[r2SCAN+rVV10] rhombohedral Cr1 S2 (R3m), 600 K: frequency below which phonons contribute 50% of κ_L in 100 nm grains = 128 1/cm, frequency below which phonons contribute 90% of κ_L in 100 nm grains = 209 1/cm
[r2SCAN+rVV10] monoclinic La4 N2 S1 Te2 (C2/m), 600 K: frequency below which phonons contribute 50% of κ_L in 100 nm grains = 63 1/cm, frequency below which phonons contribute 90% of κ_L in 100 nm grains = 372 1/cm
[r2SCAN] Zn2InCr3S8 (R-3m), at 600 K: frequency below which phonons contribute 50% of κ_L in 100 nm grains = 66 1/cm, frequency below which phonons contribute 90% of κ_L in 100 nm grains = 192 1/cm
[r2SCAN] orthorhombic perovskite NdGaO3, 600 K: frequency below which phonons contribute 50% of κ_L in 100 nm grains = 73 1/cm, frequency below which phonons contribute 90% of κ_L in 100 nm grains = 379 1/cm
[r2SCAN+rVV10] cubic Na1 Pr1 Te2 (Fd-3m), 300 K: frequency below which phonons contribute 50% of κ_L in 100 nm grains = 38 1/cm, frequency below which phonons contribute 90% of κ_L in 100 nm grains = 106 1/cm
[r2SCAN] rhombohedral Ir1 O6 Y3 (R-3), 300 K: frequency below which phonons contribute 50% of κ_L in 100 nm grains = 75 1/cm, frequency below which phonons contribute 90% of κ_L in 100 nm grains = 178 1/cm
[r2SCAN+rVV10] BaSi2As2 (P42mc), at 600 K: frequency below which phonons contribute 50% of κ_L in 100 nm grains = 42 1/cm, frequency below which phonons contribute 90% of κ_L in 100 nm grains = 164 1/cm
[r2SCAN] monoclinic Fe2 Li1 N3 Sr2 (C2/c), 600 K: frequency below which phonons contribute 50% of κ_L in 100 nm grains = 74 1/cm, frequency below which phonons contribute 90% of κ_L in 100 nm grains = 175 1/cm
[r2SCAN+U] rhombohedral F3 Mo1 (R-3c), 300 K: frequency below which phonons contribute 50% of κ_L in 100 nm grains = 74 1/cm, frequency below which phonons contribute 90% of κ_L in 100 nm grains = 270 1/cm
[r2SCAN] tetragonal Ge1 Mg1 Sr1 (P4/nmm), 300 K: frequency below which phonons contribute 50% of κ_L in 100 nm grains = 82 1/cm, frequency below which phonons contribute 90% of κ_L in 100 nm grains = 143 1/cm
[r2SCAN] rhombohedral Mg1 O6 Pt1 Sc2 (R-3), 300 K: frequency below which phonons contribute 50% of κ_L in 100 nm grains = 103 1/cm, frequency below which phonons contribute 90% of κ_L in 100 nm grains = 277 1/cm
[r2SCAN+U] tetragonal Mo1 O6 Sc1 Sn1 (P4_2nm), 300 K: frequency below which phonons contribute 50% of κ_L in 100 nm grains = 105 1/cm, frequency below which phonons contribute 90% of κ_L in 100 nm grains = 251 1/cm
[r2SCAN] orthorhombic Ge1 Ru1 S1 (Pmn2_1), 300 K: frequency below which phonons contribute 50% of κ_L in 100 nm grains = 92 1/cm, frequency below which phonons contribute 90% of κ_L in 100 nm grains = 143 1/cm
[r2SCAN] orthorhombic Al1 Cu1 Se1 Te1 (I2_12_12_1), 300 K: frequency below which phonons contribute 50% of κ_L in 100 nm grains = 43 1/cm, frequency below which phonons contribute 90% of κ_L in 100 nm grains = 93 1/cm
[r2SCAN] CuAl2Si2O7F2 (Pnma), at 600 K: frequency below which phonons contribute 50% of κ_L in 100 nm grains = 97 1/cm, frequency below which phonons contribute 90% of κ_L in 100 nm grains = 336 1/cm
[r2SCAN+U] Mg2FeTeO6 (P1), at 600 K: frequency below which phonons contribute 50% of κ_L in 100 nm grains = 91 1/cm, frequency below which phonons contribute 90% of κ_L in 100 nm grains = 207 1/cm
[r2SCAN] CaLa2PtO6 (P21/c), at 300 K: frequency below which phonons contribute 50% of κ_L in 100 nm grains = 61 1/cm, frequency below which phonons contribute 90% of κ_L in 100 nm grains = 157 1/cm
[r2SCAN] hexagonal Cu1 Ge1 Ho3 S7 (P6_3), 600 K: frequency below which phonons contribute 50% of κ_L in 100 nm grains = 39 1/cm, frequency below which phonons contribute 90% of κ_L in 100 nm grains = 89 1/cm
[r2SCAN] monoclinic B2 S4 Sr1 (P2_1/c), 600 K: frequency below which phonons contribute 50% of κ_L in 100 nm grains = 59 1/cm, frequency below which phonons contribute 90% of κ_L in 100 nm grains = 322 1/cm
[r2SCAN] NbNiIn (F-43m), at 300 K: frequency below which phonons contribute 50% of κ_L in 100 nm grains = 100 1/cm, frequency below which phonons contribute 90% of κ_L in 100 nm grains = 181 1/cm
[r2SCAN+U] spinel ZnFe2O4 (Fd-3m), 300 K: frequency below which phonons contribute 50% of κ_L in 100 nm grains = 95 1/cm, frequency below which phonons contribute 90% of κ_L in 100 nm grains = 241 1/cm
[r2SCAN] trigonal Cu1 La1 P2 Zn1 (P3m1), 600 K: frequency below which phonons contribute 50% of κ_L in 100 nm grains = 63 1/cm, frequency below which phonons contribute 90% of κ_L in 100 nm grains = 108 1/cm
[r2SCAN] double perovskite Sr2YSbO6, 300 K: frequency below which phonons contribute 50% of κ_L in 100 nm grains = 68 1/cm, frequency below which phonons contribute 90% of κ_L in 100 nm grains = 228 1/cm
[r2SCAN] rhombohedral Mo1 O12 Sc6 (R-3), 600 K: frequency below which phonons contribute 50% of κ_L in 100 nm grains = 84 1/cm, frequency below which phonons contribute 90% of κ_L in 100 nm grains = 318 1/cm
[r2SCAN] rhombohedral Cl1 Cu3 S3 Te1 (R3m), 300 K: frequency below which phonons contribute 50% of κ_L in 100 nm grains = 34 1/cm, frequency below which phonons contribute 90% of κ_L in 100 nm grains = 100 1/cm
[r2SCAN] ZnGeO3 (C2/c), at 300 K: frequency below which phonons contribute 50% of κ_L in 100 nm grains = 71 1/cm, frequency below which phonons contribute 90% of κ_L in 100 nm grains = 258 1/cm
[r2SCAN+rVV10] Zr2Se3S3 (Pm), at 300 K: frequency below which phonons contribute 50% of κ_L in 100 nm grains = 67 1/cm, frequency below which phonons contribute 90% of κ_L in 100 nm grains = 149 1/cm
[r2SCAN] orthorhombic Ge2 O5 Sr1 (Cmce), 600 K: frequency below which phonons contribute 50% of κ_L in 100 nm grains = 111 1/cm, frequency below which phonons contribute 90% of κ_L in 100 nm grains = 545 1/cm
[r2SCAN] Cd4BeS5 (I-4), at 300 K: frequency below which phonons contribute 50% of κ_L in 100 nm grains = 41 1/cm, frequency below which phonons contribute 90% of κ_L in 100 nm grains = 91 1/cm
[r2SCAN+rVV10] trigonal Bi2 Ca1 Mn2 (P-3m1), 300 K: frequency below which phonons contribute 50% of κ_L in 100 nm grains = 46 1/cm, frequency below which phonons contribute 90% of κ_L in 100 nm grains = 77 1/cm
[r2SCAN] α-TaO(PO4), 300 K: frequency below which phonons contribute 50% of κ_L in 100 nm grains = 107 1/cm, frequency below which phonons contribute 90% of κ_L in 100 nm grains = 395 1/cm
[r2SCAN] MgPtO3 (R3c), at 600 K: frequency below which phonons contribute 50% of κ_L in 100 nm grains = 106 1/cm, frequency below which phonons contribute 90% of κ_L in 100 nm grains = 265 1/cm